DFT results

We ran DFT-PBEsol on PtPdTe4 (P2_1/c) and found that its unit-cell volume (Z = 2) is 285.5 Å³.